Simulation summary

Q: What does r2SCAN+rVV10 give for CsNaBC3 in R-3m?
A: The total magnetic moment is 0.00 μB/formula unit.

Task: estimate the r2SCAN+rVV10 result for Li₂LaAlTe₄ in I4̄2m, tetragonal.
Answer: magnetic moment 0.00 μB/formula unit

Q: What does HSEsol give for defect chalcopyrite CdIn₂Te₄ in I4̄, tetragonal?
A: The total magnetic moment is 0.00 μB per formula unit.

Q: What does r2SCAN+rVV10 give for Pd₂₀Sb₇ in R3̄, rhombohedral?
A: The magnetic moment is 0.00 μB/formula unit.